{"formula": "orthorhombic Mo3Rh2Ir3", "sg": "Immm, no. 71", "xc": "r²SCAN", "second-order elastic constant C44 [GPa]": 232, "second-order elastic constant C55 [GPa]": 195, "second-order elastic constant C66 [GPa]": 220}
{"formula": "orthorhombic Y3AlTe6", "sg": "Cmc21, no. 36", "xc": "r2SCAN+rVV10", "theoretical direct gap Eg^dir [eV]": 1.33, "theoretical electronic band gap Eg with SOC included [eV]": 1.18}